Calculated properties

At the ωB97X level, stannite-type Cu2ZnSnS4 shows a cell volume (16 atoms) of 325.7 Å³.

At the PET-OMat-S (machine-learned potential) level, Nb2IrCo3 [R-3m] shows a unit cell volume (hexagonal axes) of 244.4 Å³ and a number of formula units Z of 3.

At the PBE level, B2 CoAl [Pm-3m] shows a unit cell volume of 23.17 Å³ and a number of atoms in the cell of 2.

At the r2SCAN level, Ca2ScNbO6 [Fm-3m] shows a cell volume (40 atoms) of 512.8 Å³ and a volume per atom of 12.82 Å³.

According to r2SCAN+rVV10, MoNi2 [Fd-3m] has a cell volume of 284.1 Å³ and a number of atoms in the cell of 24.

At the r2SCAN level, Nb6SbTe [Pm-3] shows a volume of the conventional unit cell of 146.6 Å³ and a number of atoms in the cell of 8.

According to PBEsol, ZnIr2Te4 [Fd-3m] has a cell volume (56 atoms) of 1398 Å³.

According to SevenNet-l3i5 (machine-learned potential), SrOsF6 [R-3] has a cell volume V (hexagonal axes) of 322.5 Å³ and a number of formula units Z of 3.

At the r2SCAN+U+rVV10 level, SrCa2VCl8 [P2/m] shows a conventional cell volume of 319.6 Å³ and a number of formula units Z of 1.

At the LDA level, Nb2SiSTe [P3m1] shows a cell volume (5 atoms) of 100.1 Å³.

At the PET-OMAD-S (machine-learned potential) level, TaSi3C4 [Cm] shows a cell volume (Z = 2) of 170.0 Å³.

At the PET-OMat-S (machine-learned potential) level, GdAu2Si2 [I4/mmm] shows a unit cell volume (Z = 2) of 189.8 Å³ and a volume per atom of 18.98 Å³.